crystal  space group  method  conventional cell volume (hexagonal axes, 21 atoms) [Å³]
rhombohedral silver strontium iodide Ag2SrI4  R3m  r2SCAN+rVV10  810.0